ordered Hf₀.₇₅Ti₀.₂₅O₂ (C2/m, #12), -0.8% isotropic strain within the (001) plane by PBEsol -> mean atomic volume 11.9 Å³/atom
Sc7Rh3 (P63mc) by r2SCAN -> bare plasma frequency ωpl 1.13 eV, root-mean-square Fermi velocity 1.33 ×10⁵ m/s, ρ0λ product 55.8 ×10⁻¹⁶ Ω m², plasma frequency along the direction where it is lowest 1.06 eV, largest principal value of ωp 1.27 eV, ρ0λ along the best axis 44.0 ×10⁻¹⁶ Ω m²
VNi₁₄Si (P4/mmm, #123) by r2SCAN -> ρ_calc 8.83 g cm⁻³, E_hull (compound itself excluded from the hull) 33 meV/atom, cohesive energy of the solid 4.79 eV per atom
K₄PbO₄ (P1̄, #2) by r2SCAN -> vibrational Helmholtz energy A_vib at 50 K 38 meV/atom, vibrational Helmholtz energy A_vib at 100 K 34 meV/atom, vibrational Helmholtz energy A_vib at 200 K 15 meV/atom, vibrational Helmholtz energy A_vib at 298 K -13 meV/atom, vibrational Helmholtz energy A_vib at 600 K -142 meV/atom, vibrational Helmholtz energy A_vib at 1000 K -372 meV/atom
ordered La₂Se₁.₅S₁.₅ (Pm, #6), SL with (m, n) = (1, 1) by PET-OMat-S (machine-learned potential) -> formation energy -2.05 eV per atom
FeCoSb (F4̄3m, #216), elements: metals by r2SCAN -> E_form of the lowest-energy stoichiometric antisite pair 1.01 eV
Ca₆Al₇O₁₆ (I4̄3d, #220), (211) surface plane, terminated by O over CaO, O and Ca and, on the other side, terminated by O over O and Ca by r2SCAN -> average surface formation energy 1.18 J/m², average of the principal surface stresses (mean of both faces, tension positive) 0.4 N/m
Y₃ScTe₆ (R3̄, #148) by HSE06 -> calculated smallest direct band-gap energy Eg,dir 2.11 eV, calculated band gap including spin-orbit coupling 1.82 eV, calculated minimum direct band gap with spin-orbit coupling 1.84 eV
ZrNiCuSi₂ (I4̄m2, #119) by r2SCAN (remark: metallic, and in good metals electrons carry most of the heat) -> electronic heat conductivity λe at 300 K by the Wiedemann–Franz–Lorenz law 59 W m⁻¹ K⁻¹, ratio of bulk modulus to shear modulus 1.84, speed of longitudinal sound waves 6.76 km/s, transverse sound velocity 3.80 km/s, average sound velocity 4.23 km/s, T_Debye 524 K, κph,min 1.4 W m⁻¹ K⁻¹
MnPt₄Zn₅ (Pmma, #51) by r2SCAN -> mean atomic volume 14.2 Å³/atom
CaCdSnF₆ (P312, #149) by r2SCAN + SOC -> valence-band spin splitting 2 meV, spin splitting of the conduction band 0.00 meV, spin-splitting parameter α of the conduction band 0.07 eV Å
AcCl₃ (P6₃/m, #176), native chlorine interstitial (Clᵢ), at the defect's most favorable μ limit by r2SCAN+rVV10 with HSE06 band edges (remark: further charges may be stable) -> ΔHf (EF = E_VBM + Eg/2) 2.40 eV